{"compound": "Hf2ZrTaN4", "space_group": "Pmm2, no. 25", "method": "PBEsol", "volume of the unit cell [Å³]": 89.74, "number of formula units Z": 1}
{"compound": "NaGeO6I", "space_group": "P312", "method": "WC", "conventional cell volume (9 atoms) [Å³]": 119.3, "volume per atom [Å³]": 13.25}